Calculated properties

1. PtNi6O8 in Fm-3m: r2SCAN+U total magnetization per formula unit 0.00 μ_B
2. Al3CrHg2O8 in R-3m: revTPSS (remark: another spin order may be lower) total magnetization per formula unit 3.00 μ_B
3. RhRbCs3O4 in Cm: PBEsol+SOC (remark: another spin order may be lower) total magnetization per formula unit 2.98 μ_B
4. Hf22N23 in P-3m1: r2SCAN total magnetization per formula unit 0.00 μ_B